We ran MACE-MPA-0 (machine-learned potential) on Sr2SiO4 in I4/mmm and found that its unit cell volume (14 atoms) is 173.3 Å³.